First-principles data

AgCuHgGeSe4 in I-4, +0.5% biaxial strain in the (100) plane | DFT (PBEsol) | lowest optical phonon at the zone centre (negative if imaginary) 25.64 cm⁻¹
cubic Fe1 Ir7 in Fm-3m, no. 225 | DFT (PBEsol) (remark: not the ground state) | lowest optical phonon at the zone centre (negative if imaginary) 85.58 cm⁻¹
cubic Fr2 I6 K1 La1 in Fm-3m, no. 225 | DFT (PBEsol) | lowest optical phonon at the zone centre (negative if imaginary) -25.06 cm⁻¹ | mean electronic relative permittivity 3.340 | long-wavelength refractive index (mean over directions) 1.828 | birefringence (extraordinary less ordinary index) 0.000
rhombohedral C1 Cr2 Ga1 in R3m, no. 160 | MACE-MPA-0 (machine-learned potential) | lowest optical phonon at the zone centre (negative if imaginary) 101.5 cm⁻¹
tetragonal As4 Hg2 Si1 Sn1 in I-4, no. 82, (001) in-plane biaxial strain of +2%, no out-of-plane cell relaxation | DFT (PBEsol) | lowest optical phonon at the zone centre (negative if imaginary) 26.11 cm⁻¹
CsRbNa2S2 in P4mm | PET-MAD-S 1.6 (machine-learned potential) | lowest optical phonon at the zone centre (negative if imaginary) 60.02 cm⁻¹
rhombohedral Mg2 S3 Se1 Zn2 in R3m, no. 160 | r2SCAN meta-GGA | lowest optical phonon at the zone centre (negative if imaginary) 51.85 cm⁻¹ | mean lattice thermal conductivity at 300 K 11.66 W/(m K) | lattice thermal conductivity across the c axis at 300 K 14.20 W/(m K) | mean lattice thermal conductivity at 300 K with a single isotope of each element 12.13 W/(m K)
trigonal ordered InP0.5As0.5 in P3m1, no. 156, -1.2% isotropic strain within the (0001) plane | DFT (PBEsol) | lowest optical phonon at the zone centre (negative if imaginary) 34.97 cm⁻¹
rhombohedral Hf1 Sn2 Te6 in R-3, no. 148, under 2 GPa pressure | HSE06+D3(BJ) | lowest optical phonon at the zone centre (negative if imaginary) 33.87 cm⁻¹
orthorhombic Cd1 S1 Sn1 Te1 in Pmm2, no. 25, same cell size and shape as CdHgSTe | DFT (PBEsol) | lowest optical phonon at the zone centre (negative if imaginary) -47.32 cm⁻¹
orthorhombic Cr1 Ir1 S1 in Cmcm, no. 63 | r²SCAN+D3(BJ) | lowest optical phonon at the zone centre (negative if imaginary) 125.6 cm⁻¹
α-BeSO4, under 1.5 GPa pressure | DFT (PBEsol) | lowest optical phonon at the zone centre (negative if imaginary) 184.7 cm⁻¹ | mean lattice thermal conductivity at 300 K 17.80 W/(m K) | lattice thermal conductivity across the c axis at 300 K 18.48 W/(m K) | lattice thermal conductivity along the c axis at 300 K 16.45 W/(m K) | mean lattice thermal conductivity at 300 K with a single isotope of each element 17.84 W/(m K)
orthorhombic As1 Sc4 Se3 in Cmmm, no. 65, +2% isotropic strain within the (001) plane | PET-OMat-S (machine-learned potential) | lowest optical phonon at the zone centre (negative if imaginary) 72.77 cm⁻¹
Pb7S3Se4 in R3m | DFT (PBEsol) | lowest optical phonon at the zone centre (negative if imaginary) 25.48 cm⁻¹ | mean lattice thermal conductivity at 300 K 1.433 W/(m K) | lattice thermal conductivity across the c axis at 300 K 1.413 W/(m K) | lattice thermal conductivity along the c axis at 300 K 1.472 W/(m K) | mean lattice thermal conductivity at 300 K with a single isotope of each element 1.435 W/(m K)
trigonal B3 P2 Sb1 in P3m1, no. 156 | r2SCAN meta-GGA | lowest optical phonon at the zone centre (negative if imaginary) 129.5 cm⁻¹ | mean lattice thermal conductivity at 300 K 140.9 W/(m K) | lattice thermal conductivity across the c axis at 300 K 172.9 W/(m K) | lattice thermal conductivity along the c axis at 300 K 76.97 W/(m K) | mean lattice thermal conductivity at 300 K with a single isotope of each element 162.5 W/(m K)
trigonal ordered InP0.75As0.25 in P3m1, no. 156 | PET-OMat-S (machine-learned potential) | lowest optical phonon at the zone centre (negative if imaginary) 38.85 cm⁻¹ | mean lattice thermal conductivity at 300 K 31.51 W/(m K) | lattice thermal conductivity across the c axis at 300 K 33.32 W/(m K) | lattice thermal conductivity along the c axis at 300 K 27.88 W/(m K) | mean lattice thermal conductivity at 300 K with a single isotope of each element 31.60 W/(m K)